{"compound": "Gd2(SO4)3", "space_group": "R-3c", "method": "r²SCAN", "quadrupole coupling size (S) [MHz]": 0.849, "highest NQR line (S) [MHz]": 0.425}
{"compound": "Mg4MnSe5 (magnesium manganese selenide)", "space_group": "I-4", "method": "r²SCAN+rVV10", "quadrupole coupling size (Mn) [MHz]": 0.221, "highest NQR line (Mn) [MHz]": 0.066}
{"compound": "SrPtBr4 (strontium platinum bromide)", "space_group": "I-4m2", "method": "r²SCAN+rVV10", "quadrupole coupling size (Br) [MHz]": 296, "highest NQR line (Br) [MHz]": 156}
{"compound": "CrB-type NbB", "space_group": "Cmcm", "method": "r²SCAN", "quadrupole coupling size (B) [MHz]": 0.268, "highest NQR line (B) [MHz]": 0.154}
{"compound": "Ca-Cu-Zn compound CaCuZn2", "space_group": "Cmcm", "method": "r²SCAN", "quadrupole coupling size (Cu) [MHz]": 22.7, "highest NQR line (Cu) [MHz]": 11.6, "field gradient Vzz (Zn) [×10²¹ V/m²]": 3.97, "field gradient's asymmetry (Zn)": 0.73, "quadrupole coupling size (Zn) [MHz]": 11.7, "highest NQR line (Zn) [MHz]": 3.24}
{"compound": "AuInS2 (gold indium sulfide)", "space_group": "I-42m", "method": "r²SCAN+rVV10", "quadrupole coupling size (S) [MHz]": 5.94, "highest NQR line (S) [MHz]": 3.36}
{"compound": "KNaAl2Br8 (potassium sodium aluminum bromide)", "space_group": "R-3", "method": "r²SCAN+rVV10", "quadrupole coupling size (Na) [MHz]": 0.216, "highest NQR line (Na) [MHz]": 0.108, "field gradient Vzz (Al) [×10²¹ V/m²]": -0.18, "field gradient's asymmetry (Al)": 0.00, "quadrupole coupling size (Al) [MHz]": 0.639, "highest NQR line (Al) [MHz]": 0.192}
{"compound": "ZrIr4Zn2Ge (zirconium iridium zinc germanide)", "space_group": "P4/mmm", "method": "r²SCAN", "quadrupole coupling size (Ge) [MHz]": 2.74, "highest NQR line (Ge) [MHz]": 0.457}
{"compound": "CaNiSi2 (calcium nickel silicide)", "space_group": "Cmcm", "method": "r²SCAN", "quadrupole coupling size (Ni) [MHz]": 7.55, "highest NQR line (Ni) [MHz]": 4.24}
{"compound": "LaIrAsO", "space_group": "P4/nmm", "method": "r²SCAN", "quadrupole coupling size (As) [MHz]": 55.3, "highest NQR line (As) [MHz]": 27.6, "field gradient Vzz (O) [×10²¹ V/m²]": 1.07, "field gradient's asymmetry (O)": 0.00, "quadrupole coupling size (O) [MHz]": 0.665, "highest NQR line (O) [MHz]": 0.200}
{"compound": "La-Ru-Sn compound LaRuSn", "space_group": "Pnma", "method": "r²SCAN", "quadrupole coupling size (Ru) [MHz]": 86.6, "highest NQR line (Ru) [MHz]": 25.6, "field gradient Vzz (Sn) [×10²¹ V/m²]": 9.87, "field gradient's asymmetry (Sn)": 0.92}
{"compound": "Sc-Hf-Zr compound ScHf5Zr2", "space_group": "Fmm2", "method": "r²SCAN", "quadrupole coupling size (Zr) [MHz]": 23.4, "highest NQR line (Zr) [MHz]": 7.03}
{"compound": "RbInAl2Cl8 (rubidium indium aluminum chloride)", "space_group": "R-3", "method": "r²SCAN+rVV10", "quadrupole coupling size (In) [MHz]": 8.73, "highest NQR line (In) [MHz]": 1.45, "field gradient Vzz (Al) [×10²¹ V/m²]": -0.20, "field gradient's asymmetry (Al)": 0.00, "quadrupole coupling size (Al) [MHz]": 0.722, "highest NQR line (Al) [MHz]": 0.216}
{"compound": "Mg-Ir-Ga compound MgIrGa", "space_group": "P-6m2", "method": "r²SCAN", "quadrupole coupling size (Ga) [MHz]": 68.3, "highest NQR line (Ga) [MHz]": 34.2}
{"compound": "CsCoScSe3 (cesium cobalt scandium selenide)", "space_group": "Cmcm", "method": "r²SCAN+rVV10", "quadrupole coupling size (Co) [MHz]": 8.37, "highest NQR line (Co) [MHz]": 1.70, "field gradient Vzz (Sc) [×10²¹ V/m²]": 1.64, "field gradient's asymmetry (Sc)": 0.10, "quadrupole coupling size (Sc) [MHz]": 8.74, "highest NQR line (Sc) [MHz]": 1.87}
{"compound": "CsKSnS3 (cesium potassium tin sulfide)", "space_group": "C2/m", "method": "r²SCAN+rVV10", "quadrupole coupling size (K) [MHz]": 1.19, "highest NQR line (K) [MHz]": 0.621, "field gradient Vzz (Sn) [×10²¹ V/m²]": -14.5, "field gradient's asymmetry (Sn)": 0.93}
{"compound": "C5H4Br2CuN", "space_group": "P21/c", "method": "r²SCAN+rVV10", "quadrupole coupling size (Cu) [MHz]": 29.5, "highest NQR line (Cu) [MHz]": 15.2}
{"compound": "Ba-Zn-Bi compound BaZnBi2", "space_group": "P4/nmm", "method": "r²SCAN+rVV10", "quadrupole coupling size (Zn) [MHz]": 3.83, "highest NQR line (Zn) [MHz]": 1.15}
{"compound": "SrAlGeH", "space_group": "P3m1", "method": "r²SCAN", "quadrupole coupling size (Al) [MHz]": 4.91, "highest NQR line (Al) [MHz]": 1.47, "field gradient Vzz (Ge) [×10²¹ V/m²]": -3.30, "field gradient's asymmetry (Ge)": 0.00, "quadrupole coupling size (Ge) [MHz]": 15.6, "highest NQR line (Ge) [MHz]": 2.60}
{"compound": "InAsSe3S", "space_group": "P1", "method": "r²SCAN+rVV10", "quadrupole coupling size (As) [MHz]": 8.47, "highest NQR line (As) [MHz]": 4.87, "field gradient Vzz (S) [×10²¹ V/m²]": 19.0, "field gradient's asymmetry (S)": 0.83, "quadrupole coupling size (S) [MHz]": 31.9, "highest NQR line (S) [MHz]": 17.7}
{"compound": "CuSbTeO6", "space_group": "P-31c", "method": "r²SCAN+U", "quadrupole coupling size (Sb) [MHz]": 91.2, "highest NQR line (Sb) [MHz]": 27.4, "field gradient Vzz (Te) [×10²¹ V/m²]": 5.50, "field gradient's asymmetry (Te)": 0.00, "field gradient Vzz (O) [×10²¹ V/m²]": -11.8, "field gradient's asymmetry (O)": 0.75}
{"compound": "C3H3F3LiNO3S", "space_group": "P21/c", "method": "r²SCAN+rVV10", "quadrupole coupling size (N) [MHz]": 3.32, "highest NQR line (N) [MHz]": 2.51, "field gradient Vzz (S) [×10²¹ V/m²]": 0.98, "field gradient's asymmetry (S)": 0.85, "quadrupole coupling size (S) [MHz]": 1.65, "highest NQR line (S) [MHz]": 0.916}
{"compound": "SrMgB2O5", "space_group": "P21/c", "method": "r²SCAN", "quadrupole coupling size (Mg) [MHz]": 8.74, "highest NQR line (Mg) [MHz]": 2.50}
{"compound": "RbNaMg2P2 (rubidium sodium magnesium phosphide)", "space_group": "P4mm", "method": "r²SCAN+rVV10", "quadrupole coupling size (Na) [MHz]": 2.43, "highest NQR line (Na) [MHz]": 1.21, "field gradient Vzz (Mg) [×10²¹ V/m²]": -0.73, "field gradient's asymmetry (Mg)": 0.76, "quadrupole coupling size (Mg) [MHz]": 3.49, "highest NQR line (Mg) [MHz]": 0.960}